First-principles data

GaGeRu2 (P4/mmm) | DFT (r2SCAN) | Ge 4s PDOS per atom integrated over occupied states: 1.2 | band center ε_4s − EF of occupied Ge states: -9.81 eV | Ge 4p PDOS per atom integrated over occupied states: 2.5 | band center ε_4p − EF of occupied Ge states: -4.59 eV
O8RbS2U (P6_3/mmc) | r2SCAN+U | S 3p PDOS per atom integrated over occupied states: 1.2 | VBM-referenced center of mass of the occupied S 3p partial DOS: -9.25 eV | O 2p PDOS per atom integrated over occupied states: 4.8 | VBM-referenced center of mass of the occupied O 2p partial DOS: -5.97 eV